Task: estimate the r2SCAN+rVV10 result for a neutral oxygen vacancy (V_O) in orthorhombic cyclooctasulfur oxide (Pca2_1, #29) (oxygen-rich environment).
Answer: E_f 1.4 eV

Task: estimate the r2SCAN+U result for a neutral Sn vacancy in Na2NiSnO4 (P2/c) (Sn-rich).
Answer: E_f 9.1 eV

Task: estimate the r²SCAN result for a neutral N vacancy in MnTi2N3 (I4/mmm) (N-rich).
Answer: E_f 0.8 eV

Task: estimate the LDA result for a neutral boron interstitial defect (B_i) in tetragonal YbSi3 (I4/mmm, #139) (64-atom cell, Yb-rich growth conditions) (remark: doubtful: it includes the strain energy of another functional's geometry).
Answer: E_f 1.6 eV